Computed values

Task: estimate the r2SCAN+rVV10 result for CuCd(SeO₃)₂ (P2₁/c, monoclinic).
Answer: μ_spin(Cu) 0.68 μB